DFT results

| compound | symmetry | case | theory | result |
|---|---|---|---|---|
| half-Heusler PtTmSb | - | arsenic substitutional on antimony (As_Sb), growth conditions most conducive to defect formation | r2SCAN with HSE06 band edges | defect formation energy E^f for a mid-gap Fermi level 0.36 eV |
| Tl2SnMg2Te4 | C2/m | - | DFT-HSE06 | lowest optical-branch frequency at the BZ center (negative for an imaginary mode) 21.00 1/cm |
| ScPbIO6 | P312 | - | HISS | lowest optical-branch frequency at the BZ center (negative for an imaginary mode) 75.28 1/cm |
| FeTiGe2 | Pbam | isolated In solute atom | DFT-r2SCAN | In solution enthalpy 0.43 eV; solution energy of In at the solubility limit 0.43 eV; misfit volume of In 6.7 Å3 |
| C9H11ClN4 | P-1 | - | r2SCAN+rVV10 shifted to the HSE06 gap | photon energy hν at the 1 per micron onset of direct absorption 4.00 eV; calculated excess of the optical onset over the energy gap 0.01 eV; photon energy hν at the 10 per micron onset of direct absorption 4.36 eV; optical absorption coefficient for vertical transitions at a wavelength of 589 nm 0.00 per μm; limiting efficiency of a 0.5-micrometre-thick solar cell based on the direct absorption spectrum 0.0 % |
| CuKCs2SiTe4 | P212121 | - | DFT-r2SCAN | mass per unit volume 4.42 g/cm³; decomposition energy (negative if stable) 31 meV per atom; E_coh 3.00 eV/atom |
| P2S | P21/m | - | Hartree-Fock | calculated E_gap 5.59 eV |
| Au4Ca3Si2 | C2/m | - | DFT-r2SCAN | average Ca Bader charge 1.47 e; average Au Bader charge -1.17 e; average Si Bader charge 0.14 e |